{"formula": "RbNaV2O6", "sg": "C2/c", "xc": "r2SCAN+rVV10", "shear modulus [GPa]": 22, "Young's modulus [GPa]": 55}
{"formula": "CuPt-ordered GaAlAs2", "sg": "R3m", "xc": "r2SCAN meta-GGA", "density [g/cm³]": 4.48, "energy above competing phases [meV/atom]": 3, "cohesive energy [eV/atom]": 3.58}
{"formula": "tetragonal CsCaBr2Cl", "sg": "I4/mmm, no. 139", "xc": "r2SCAN+rVV10", "volume [Å³ per atom]": 34}
{"formula": "monoclinic CoTeSeCl", "sg": "C2/m, no. 12", "xc": "r2SCAN+rVV10", "density [g/cm³]": 5.73, "energy above competing phases [meV/atom]": 61, "cohesive energy [eV/atom]": 3.36, "states at Fermi level [per eV per atom]": 0.50}
{"formula": "Ca4VO5", "sg": "C2/m", "xc": "r2SCAN+U", "computed band gap [eV]": 2.4}
{"formula": "trigonal TiTa3Al2C2", "sg": "P3m1, no. 156", "xc": "SevenNet-l3i5 (machine-learned potential)", "lowest optical phonon at the zone centre (negative if imaginary) [cm⁻¹]": 50.17}
{"formula": "TlAu(SO4)2", "sg": "C2/m", "xc": "DD-r2SCANH with spin-orbit coupling", "excess of the least direct gap over the band gap by DD-r2SCANH [eV]": 0.06}
{"formula": "cubic SrTiO3", "sg": "Pm-3m, no. 221", "xc": "DFT (PBEsol)", "mean electronic relative permittivity": 6.357, "experiment": "electronic permittivity = 5.2 (perovskite)"}